Simulation summary

| crystal | symmetry | method | average LO phonon energy [meV] |
|---|---|---|---|
| ordered Mg0.4Cd0.2Zn0.4Te | No. 119 | r2SCAN+rVV10 and r2SCAN | 27 |
| Cs2Cu2TiSe4 | No. 132 | r2SCAN+rVV10 and r2SCAN | 15 |
| La2O2(O2) | No. 12 | r²SCAN | 60 |
| SrGaSbO | P63mc | r²SCAN | 33 |
| LaSe2F | No. 2 | r²SCAN | 26 |
| Ca2GaTaO6 | P21/c | r²SCAN | 77 |
| CsSm2CuSe4 | No. 63 | r2SCAN+rVV10 and r2SCAN | 23 |
| KSrNb2O6F | No. 71 | r²SCAN | 68 |
| Pb15TiO17 | No. 25 | r2SCAN+rVV10 and r2SCAN | 52 |
| WMo3Se4S4 | P3m1 | r2SCAN+rVV10 and r2SCAN | 38 |
| BaCaGe | No. 62 | r²SCAN | 17 |
| SrBiCuOSe2 | No. 11 | r²SCAN | 24 |
| La3BiO3 | No. 12 | r²SCAN | 38 |
| CaBi2PdO6 | No. 146 | r²SCAN | 40 |
| ordered Sr0.5Ca0.5GeN2 | No. 82 | r²SCAN | 61 |
| Ba2Ca2BiSbO | No. 107 | r2SCAN+rVV10 and r2SCAN | 23 |
| BaSrMgSbP | Cmc21 | r2SCAN+rVV10 and r2SCAN | 25 |
| Ba3Sr4O7 | No. 71 | r²SCAN | 50 |